With PET-MAD-S 1.6 (machine-learned potential), we obtain for GeSi2O6 in C2 a unit cell volume of 233.9 Å³, a number of atoms in the cell of 18 and a volume per atom of 12.99 Å³. With EAM (force field), we obtain for CoPd in #166 a cell volume V (hexagonal axes) of 79.26 Å³ and a number of formula units Z of 3. Calculations on V4In2CO in #164 with WC yield a volume of the conventional unit cell of 106.2 Å³ and a number of atoms in the cell of 8. With r2SCAN+rVV10, we obtain for C24H32Cl2N8O2Pt in #2 a unit cell volume (69 atoms) of 670.7 Å³. Calculations on W6PtAl in Pm-3 with r2SCAN yield a unit-cell volume of 124.6 Å³ and a number of formula units Z of 1. Calculations on Ru4CuAl5 in #123 with r2SCAN yield a cell volume V (Z = 1) of 132.3 Å³. Calculations on LiYbS2 in R-3m with r2SCAN yield a unit-cell volume (hexagonal axes, Z = 3) of 232.7 Å³. Calculations on Ta3Co2PtSn3 in #44 with r2SCAN yield a conventional cell volume of 329.8 Å³, a number of atoms in the cell of 18 and a volume per atom of 18.32 Å³. Calculations on zinc-blende ZnSe with PET-OMat-S+D3(BJ) (machine-learned potential) yield a unit-cell volume (Z = 4) of 181.4 Å³. With PBEsol, we obtain for Ag3CuIn in #62 a volume of the unit cell (Z = 4) of 330.5 Å³ and a volume per atom of 16.52 Å³. With GFN1-xTB (tight binding), we obtain for PbTi3O7 in P21/m a unit cell volume of 235.0 Å³ and a number of atoms in the cell of 22. Calculations on Al2PBi in #160 with PBEsol yield a unit-cell volume (hexagonal axes) of 315.4 Å³ and a number of atoms in the cell of 12. Calculations on Pt2In3 in #164 with PBEsol yield a unit cell volume (Z = 1) of 99.15 Å³. With r2SCAN+rVV10, we obtain for CsOH in P21/m a unit cell volume of 114.4 Å³ and a number of formula units Z of 2. With PBE, we obtain for CSi3 in #156 a unit-cell volume of 59.63 Å³ and a number of formula units Z of 1. Calculations on MgScAgNi in #216 with r2SCAN+rVV10 yield a unit cell volume of 265.7 Å³, a number of atoms in the cell of 16 and a volume per atom of 16.61 Å³. With r2SCAN, we obtain for KEuTa2O6 in #225 a unit cell volume (Z = 4) of 514.8 Å³ and a volume per atom of 12.87 Å³. With PBEsol, we obtain for ordered W0.375Mo0.625 in #5 a unit cell volume of 247.0 Å³ and a number of atoms in the cell of 16. Calculations on Ba3SrSi8 in #65 with SevenNet-l3i5 (machine-learned potential) yield a conventional cell volume of 599.0 Å³, a number of formula units Z of 2 and a volume per atom of 24.96 Å³. Calculations on CaCdBr4 in P2/m with r2SCAN+D3(BJ)-ATM yield a unit cell volume of 184.9 Å³ and a number of formula units Z of 1. Calculations on tantalum monophosphide in #189 with PBE yield a unit-cell volume of 108.3 Å³, a number of atoms in the cell of 6 and a volume per atom of 18.05 Å³. With PET-OMAD-S+D3(BJ) (machine-learned potential), we obtain for InGa3Al2N6 in #156 a volume of the conventional unit cell (12 atoms) of 138.2 Å³. With MACE-MPA-0 (machine-learned potential), we obtain for MgLu2TiO6 in #148 a cell volume V (hexagonal axes, 30 atoms) of 354.7 Å³. With PBEsol, we obtain for Sc4Cu3 in #166 a unit cell volume (hexagonal axes, Z = 3) of 383.1 Å³ and a volume per atom of 18.24 Å³. With r2SCAN, we obtain for CoRu7 in #225 a conventional cell volume of 421.4 Å³ and a number of formula units Z of 4. Calculations on VZnC in #123 with r2SCAN yield a volume of the conventional unit cell (Z = 1) of 34.11 Å³. Calculations on double perovskite barium yttrium tantalate in #225 with BLYP yield a volume of the unit cell (Z = 4) of 635.6 Å³. With PET-MAD-S 1.6 (machine-learned potential), we obtain for Hf2TaNbN4 in P-6m2 a volume of the unit cell of 88.09 Å³ and a number of atoms in the cell of 8. With r2SCAN, we obtain for Al6P3SbAs2 in #8 a conventional cell volume of 543.5 Å³ and a number of formula units Z of 2. Calculations on PdAg3 in #187 with WC yield a cell volume V of 64.76 Å³ and a number of formula units Z of 1. Calculations on SrMn2As2 in P-3m1 with r2SCAN+rVV10 yield a volume of the conventional unit cell of 114.4 Å³ and a number of atoms in the cell of 5. With r2SCAN+D3(BJ)-ATM, we obtain for Ga3AlPSb3 in #160 a unit cell volume (hexagonal axes) of 635.1 Å³ and a number of formula units Z of 3.